Computed values

DFT-r2SCAN predicts that NbNaO$_{2}$ (R3m, No. 160) has a theoretical band gap of 1.72 eV.
DFT-r2SCAN predicts that Ag4Zn2Al (Cmmm) has a quadrupole coupling size (Al) of 4.82 MHz and a highest NQR line (Al) of 1.42 MHz.